Computed values

Formula	Space group	System	Method	Remark	Result
W2SnS3Se3	Cm	+1.6% biaxial strain in the (001) plane	r2SCAN50	-	calculated E_g^dir 2.501 eV
SbSBr (antimony sulfobromide)	Pnma	-	r2SCAN+rVV10	-	principal EFG component V_zz at the Sb site -22.3 ×10²¹ V/m²; quadrupole asymmetry parameter for antimony 0.16; magnitude of e²qQ/h at the Sb site 292 MHz; highest-frequency Sb NQR line 87.3 MHz; principal EFG component V_zz at the S site 6.18 ×10²¹ V/m²; quadrupole asymmetry parameter for sulfur 0.95
Ti2VSiC4	P3m1	-	MACE-MPA-0 (machine-learned potential)	-	ΔE_f -0.10 eV per atom
PdBaTeO6	P312	300 K	r²SCAN	-	median mean free path of heat-carrying phonons 24 nm; κ-weighted median phonon speed 2.5 km s⁻¹; median phonon lifetime (heat-carrying modes) 12 ps
amorphous Hf0.95Nb0.05O2.02	-	-	r2SCAN+rVV10	a learned potential made the glass; this method failed its lab check; its conductivities tend to be low	κ_AF at 100 K 0.425 W/m·K; κ_AF at 150 K 0.593 W/m·K; κ_AF at 200 K 0.722 W/m·K; κ_AF at 250 K 0.818 W/m·K; κ_AF at 400 K 0.974 W/m·K; κ_AF at 500 K 1.02 W/m·K
strontium gallium nitride (Sr3Ga2N4)	C2/c	300 K	r²SCAN	-	50% thermal conductivity accumulation frequency 54 cm^-1; 90% thermal conductivity accumulation frequency 147 cm^-1
Ca-Rh-Cu compound CaRh3Cu2	P6/mmm	-	r²SCAN	-	net magnetization 0.00 Bohr magnetons per atom
bismuth chromium sulfide (BiCrS3)	P21/m	-	r2SCAN+rVV10	-	in-plane effective mass of holes 1.2 mₑ; density-of-states mass m_d* for holes 2.1 mₑ; effective density of states for holes at T = 300 K 7.7e+19 cm⁻³; energy offset ΔE to the next same-spin valence band 0.66 eV; depth of the opposite-spin valence-band top below the VBM 0.00 eV
SnCdLi2S3Se	Cm	-	PET-MAD-S 1.6 (machine-learned potential)	-	Voigt–Reuss–Hill shear modulus 17.70 GPa; VRH-averaged elastic modulus E 46.26 GPa; ν_H 0.307; polycrystalline longitudinal sound velocity 4.136 km s⁻¹; polycrystalline transverse sound velocity 2.183 km s⁻¹; Debye temperature from elastic wave velocities 253.8 K
SnNa2SiS4	Pmn21	-	r2SCAN+rVV10 shifted to the HSE06 gap	-	direct absorption edge (α = 1 μm⁻¹) 3.09 eV; calculated E_onset − E_g 0.23 eV; direct absorption edge (α = 10 μm⁻¹) 3.11 eV; direct-transition absorption coefficient α(589 nm) 0.00 per μm; theoretical maximum power conversion efficiency of a 0.5 μm thick solar cell from direct absorption 3.3 %
In6NP2As3	P3m1	-	r2SCAN+D3(BJ)-ATM	-	average volume per atom 25.0 Å3/atom
zircon-type ZrSiO4	-	Li interstitial migration, q=+1	CCSD(T) embedded in RPA+	this method missed its lab check	barrier height for migration in the [0 0 1] direction 0.08 eV
lanthanum aluminum indium telluride (La2AlIn3Te6)	Cm	-	vdW-DF3-opt1	doubtful: it includes the strain energy of another functional's geometry	ΔH_mix relative to LaInTe2 (R3m) and AlInTe2 (R3m) 52.84 meV atom⁻¹
Mo-Al-Sn compound Mo6AlSn	Pm-3	-	r²SCAN	-	principal EFG component V_zz at the Mo site 5.42 ×10²¹ V/m²; quadrupole asymmetry parameter for molybdenum 0.67; magnitude of e²qQ/h at the Mo site 2.88 MHz; highest-frequency Mo NQR line 0.805 MHz; principal EFG component V_zz at the Al site 0.00 ×10²¹ V/m²; principal EFG component V_zz at the Sn site 0.00 ×10²¹ V/m²
HfTiAsP	P-6m2	-	r²SCAN	-	⟨ε_2^inter⟩ (800–2500 nm) 35
BaBAsS4	Pnma	-	HSE06	-	calculated E_g (direct) 3.35 eV; calculated band gap including spin-orbit coupling 3.33 eV